DFT results

cubic TlBr(110) on tetragonal CuGaS2(101) | r2SCAN+rVV10 with HSE06 band edges | VBO (film − the substrate): -1.34 eV | CBO (film − the substrate): -1.67 eV
tetragonal AgAlSe2(103) on tetragonal CuInSe2(103), coincidence cell 2 | hybrid DFT (HSE06) (remark: not checked against measurements) | VBO (film − the substrate): -0.66 eV | CBO (film − the substrate): 0.91 eV
α-CdP2(100) on cubic SrTiO3(110) | r2SCAN+rVV10 with HSE06 band edges | VBO (film − the substrate): 2.47 eV | CBO (film − the substrate): 1.25 eV
F-43m InP(110) on F-43m ZnSe(110) | hybrid DFT (HSE06) | VBO (film − the substrate): 0.63 eV
cubic Y3Al5O12(110) on cubic InP(110) | r2SCAN+rVV10 with HSE06 band edges | VBO (film − the substrate): -3.00 eV | CBO (film − the substrate): 1.86 eV
tetragonal InGaAs2(001) [zincblende (100)] on cubic GaAs(100), coincidence cell 2 | hybrid DFT (HSE06) (remark: not checked against measurements) | VBO (film − the substrate): 0.08 eV | CBO (film − the substrate): -0.67 eV
cubic HfO2(110) on rhombohedral RhF3(10-14) | r2SCAN+rVV10 with HSE06 band edges | VBO (film − the substrate): -0.01 eV | CBO (film − the substrate): 2.22 eV
I4mm BaSrTi2O6(110) [perovskite (100)] on F-43m AlP(100), fit 2 | r2SCAN+rVV10 with HSE06 band edges | VBO (film − the substrate): -1.79 eV | CBO (film − the substrate): -0.747 eV
rhombohedral NaHoS2(0001) on cubic CeO2(111) | r2SCAN+rVV10 with HSE06 band edges (remark: 4f levels left out) | VBO (film − the substrate): 2.23 eV | CBO (film − the substrate): 1.87 eV
tetragonal RuIn3(101) on cubic GaAs(110) | r2SCAN+rVV10 with HSE06 band edges | VBO (film − the substrate): 0.10 eV | CBO (film − the substrate): -0.64 eV
hexagonal Na3Sb(10-10) on trigonal GaPO4(10-10) | r2SCAN+rVV10 with HSE06 band edges | VBO (film − the substrate): 5.77 eV | CBO (film − the substrate): -0.0576 eV
tetragonal AlGaAs2(112) [zincblende (110)] on tetragonal ZnGeAs2(110), coincidence cell 2 | r2SCAN+rVV10 (remark: not checked against measurements) | VBO (film − the substrate): -0.35 eV | CBO (film − the substrate): 0.42 eV